We ran HSE06 + SOC on conduction-band electrons in BaIn2Te4 [#66] and found that its (PF/τ)_max (300 K) is 5.0 ×10¹⁰ W/(m K² s), its (PF/τ)_max (600 K) is 15 ×10¹⁰ W/(m K² s) and its (PF/τ)_max (900 K) is 26 ×10¹⁰ W/(m K² s). We ran r2SCAN meta-GGA on LaYPd4Sn2 [#187] and found that its optical reflectivity R at 450 nm is 36 %, its optical reflectivity R at 550 nm is 28 %, its optical reflectivity R at 633 nm is 44 % and its optical reflectivity R at 650 nm is 51 %. When La2Ga3Al2 [Cmcm] is calculated with r2SCAN meta-GGA, the unscreened plasma frequency is 3.03 eV, the Fermi-surface rms average of v_F is 4.56 ×10⁵ m/s, the ρ_0 × λ is 26.2 ×10⁻¹⁶ Ω m², the ω_p,min is 2.72 eV, the largest intraband plasma frequency is 3.47 eV and the figure of merit ρλ along the optimal transport axis is 19.5 ×10⁻¹⁶ Ω m². When Mg2ZnO3 [Cc] (+2.4% biaxial strain in the (001) plane, other dimensions held) is calculated with r2SCAN meta-GGA, the average nearest-neighbor distance is 1.995 Å, the shortest bond length from Zn to its first coordination sphere is 2.009 Å and the longest Zn bond length in the first coordination shell is 2.017 Å. When a N dopant on a S site (NS) in Cu3PSe2S2 [#31] is calculated with HSE06 hybrid DFT, the (0/-) CTL above the VBM is 0.06 eV and the (0/-) CTL below the CBM is 1.51 eV. We ran r2SCAN+rVV10 with HSE06 band edges on the Bi2O3(010) [P21/c]/BeSe(100) [F-43m] heterojunction and found that its valence band step from BeSe to Bi2O3 is -1.06 eV and its conduction band step from BeSe to Bi2O3 is -1.33 eV. When RbNiPuS3 [#63] is calculated with r2SCAN meta-GGA, the Ni local moment is -1.05 μ_B and the Pu local moment is 4.25 μ_B. We ran r2SCAN with HSE06's shift on a-AlSiBYOx (Al:Si:B:Y = 57:26:10:7) (remark: a learned potential made the glass) and found that its computed Tauc optical gap is 6.355 eV and its n (λ = 633 nm) is 1.615. When V6CrAl [Amm2] is calculated with r2SCAN meta-GGA, the unscreened plasma frequency is 2.84 eV, the Fermi-surface rms average of v_F is 1.83 ×10⁵ m/s, the ρ_0 × λ is 12.8 ×10⁻¹⁶ Ω m², the ω_p,min is 2.27 eV, the largest intraband plasma frequency is 3.64 eV and the figure of merit ρλ along the optimal transport axis is 8.16 ×10⁻¹⁶ Ω m². We ran HSE06 hybrid DFT on holes in the valence band of TbCuPb [#186] and found that its (PF/τ)_max (300 K) is 0.083 ×10¹⁰ W/(m K² s), its (PF/τ)_max (600 K) is 0.29 ×10¹⁰ W/(m K² s) and its (PF/τ)_max (900 K) is 0.72 ×10¹⁰ W/(m K² s). When the LaMg2Ni9(10-11) surface [#166] (terminated by a half-occupied layer of La, with Ni beneath) is calculated with r2SCAN meta-GGA, the surface energy per unit area is 1.8 J m⁻². We ran optB88-vdW on Mg5Zn7Ge6O24 [#1] and found that its computed VBM–CBM gap is 2.7 eV. We ran r2SCAN meta-GGA on the Ba2Ag2O5(111) surface [#55] and found that its work function φ is 5.4 eV. When calcite-type FeBO3 [#167] is calculated with r2SCAN+U, the frequency of the highest phonon mode is 1348 1/cm, the frequency of the uppermost LO branch as q → 0 is 1343 1/cm, the first moment of the normalized phonon density of states is 540 1/cm, the Debye characteristic temperature from the first moment of the phonon spectrum is 1037 K, the maximum phonon gap is 274 1/cm and the ZPE is 100.5 meV per atom. When FeBO3 (R-3c) is measured, the Debye temperature is 830.2 K (single crystal, 298 K, from elastic constants, Hill average from single-crystal elastic constants, Brillouin scattering). When Ti2FeCo [Fm-3m] is calculated with r2SCAN meta-GGA, the volume-normalised absorption cross-section of a small spherical particle in water over 400–700 nm is 9.4 μm²/μm³ and the volume-normalised absorption cross-section of a small spherical particle in water over 700–1350 nm is 4.5 μm²/μm³. We ran r2SCAN50 on SrCa2Zn2P4 [#12] (remark: doubtful: it includes the strain energy of another functional's geometry) and found that its mixing energy relative to Sr3Zn2P4 and Ca3Zn2P4 in the C2/m structure is 26.39 meV per atom.